Calculated properties

r2SCAN meta-GGA gives rhombohedral K2TlGdO4 (space group #166) a density ρ of 6.46 g/cm3, an energy above the lowest-energy combination of other phases of 2 meV atom⁻¹ and an energy of cohesion of 4.44 eV per atom. r2SCAN+U gives rhombohedral PbNiTeO6 (space group #146) a density ρ of 6.41 g/cm3 and an energy above the lowest-energy combination of other phases of 81 meV atom⁻¹. r2SCAN meta-GGA predicts that trigonal chromium(III) telluride (Cr2Te3) (space group #163) has a density ρ of 6.28 g/cm3, an energy above the lowest-energy combination of other phases of -8 meV atom⁻¹, an energy of cohesion of 3.22 eV per atom and a total density of states (TDOS) at EF of 0.23 per eV per atom. When Cr2Te3 (P-31c) is measured, the density is 7 g/cm³. r2SCAN+U+rVV10 predicts that MnTiI2Cl2 (space group P-3m1) has a density ρ of 4.15 g/cm3 and an energy above the lowest-energy combination of other phases of 36 meV atom⁻¹.